| Formula | Space group | Method | Remark | Result |
|---|---|---|---|---|
| SnPbSi4Ge6 | Pm | PET-OMAD-S (machine-learned potential) | - | volume of the conventional unit cell 286.0 Å³; number of atoms in the cell 12; volume per atom 23.84 Å³ |
| hexagonal CsYbS2 | P6_3/mmc | DFT-HSE06 | - | volume of the conventional unit cell 222.5 Å³; number of atoms in the cell 8; volume per atom 27.81 Å³ |
| orthorhombic Ti2BAs | Cmcm | r²SCAN+SOC | - | volume of the conventional unit cell (Z = 4) 229.2 Å³; volume per atom 14.33 Å³ |
| TiTaGe2Si2 | F222 | DFT-PBEsol | - | volume of the conventional unit cell 356.5 Å³; number of atoms in the cell 24 |
| orthorhombic TaMo2WS8 | Imm2 | r²SCAN+D3(BJ) | - | volume of the conventional unit cell 437.3 Å³; number of formula units Z 2 |
| antifluorite Ca2Ge | - | PET-OMAD-S (machine-learned potential) | - | volume of the conventional unit cell 359.7 Å³; number of atoms in the cell 12; volume per atom 29.98 Å³ |
| Bi2Re2O9 | Pbcn | DFT-r2SCAN | - | volume of the conventional unit cell 683.8 Å³; number of atoms in the cell 52; volume per atom 13.15 Å³ |
| orthorhombic SnMo2O6 | Pmn2_1 | r²SCAN+U+rVV10 | - | volume of the conventional unit cell (18 atoms) 210.1 Å³ |
| hexagonal Sc3Ti3FeBi2 | P-62m | MS0 | doubtful | volume of the conventional unit cell (Z = 1) 187.3 Å³ |
| tetragonal Ti5Co4Al | P4/mmm | DFT-PBEsol | - | volume of the conventional unit cell (Z = 1) 133.3 Å³ |
| orthorhombic CaZn2Al2 | Fmmm | DFT (LDA) | - | volume of the conventional unit cell (Z = 4) 360.4 Å³; volume per atom 18.02 Å³ |
| cubic Pd3Cd | Pm-3m | vdW-DF3-opt1 | - | volume of the conventional unit cell 62.49 Å³; number of formula units Z 1 |
| hexagonal BiCu(CO3)2 | P6_3/mmc | r²SCAN+rVV10 | - | volume of the conventional unit cell 286.2 Å³; number of atoms in the cell 20; volume per atom 14.31 Å³ |
| trigonal CaZn2S2Se | P3m1 | PET-OMat-S+D3(BJ) (machine-learned potential) | - | volume of the conventional unit cell 142.8 Å³; number of formula units Z 1 |
| rhombohedral InB4P5 | R3m | DFT-r2SCAN | - | volume of the conventional unit cell (hexagonal axes, 30 atoms) 430.1 Å³ |
| CdSiTe3 | C2221 | r²SCAN+rVV10 | - | volume of the conventional unit cell 675.8 Å³; number of atoms in the cell 20 |
| monoclinic Na2Cu2B12O21 | C2/c | r²SCAN+U | - | volume of the conventional unit cell 1550 Å³; number of atoms in the cell 148 |
| orthorhombic Ti3Mo | Immm | PET-MAD-S 1.6 (machine-learned potential) | - | volume of the conventional unit cell 134.7 Å³; number of atoms in the cell 8 |
| α-RbN3 | - | r²SCAN+rVV10 | - | volume of the conventional unit cell (Z = 4) 287.7 Å³; volume per atom 17.98 Å³ |
| BC4N | P3m1 | DFT-HSE06 | - | volume of the conventional unit cell (Z = 2) 68.16 Å³ |
| cubic Ni6Cu2N | Fm-3m | DFT-r2SCAN | - | volume of the conventional unit cell (Z = 4) 369.0 Å³ |
| tetragonal V2Ir3Sn | P4/mmm | r²SCAN+SOC | - | volume of the conventional unit cell 88.58 Å³; number of atoms in the cell 6; volume per atom 14.76 Å³ |
| SiB | R3m | DFT-HSE06 | - | volume of the conventional unit cell (hexagonal axes, 12 atoms) 122.1 Å³ |
| tetragonal Li5PS | P4/mmm | DFT-r2SCAN | - | volume of the conventional unit cell (7 atoms) 98.98 Å³ |
| trigonal HfCr2SiC4 | P3m1 | DFT-r2SCAN | - | volume of the conventional unit cell 92.07 Å³; number of formula units Z 1 |
| rhombohedral Al3MoO6 | R32 | r²SCAN+U | - | volume of the conventional unit cell (hexagonal axes, Z = 12) 1112 Å³ |
| hexagonal CrS | P6_3/mmc | revTPSS | - | volume of the conventional unit cell 56.14 Å³; number of formula units Z 2 |
| cubic MoIrSi | F-43m | DFT-PBEsol | - | volume of the conventional unit cell (Z = 4) 195.4 Å³ |
| orthorhombic Hf3SiO8 | Immm | DFT-PBEsol | - | volume of the conventional unit cell 272.2 Å³; number of atoms in the cell 24 |
| monoclinic BaSr2PbI8 | P2/m | r²SCAN+rVV10 | - | volume of the conventional unit cell 565.1 Å³; number of atoms in the cell 12 |
| rhombohedral La3Ni2RhPt6 | R-3m | DFT-r2SCAN | - | volume of the conventional unit cell (hexagonal axes) 658.1 Å³; number of formula units Z 3 |
| CuTlO2 | P63/mmc | SevenNet-0 (machine-learned potential) | - | volume of the conventional unit cell (Z = 2) 127.3 Å³; volume per atom 15.91 Å³ |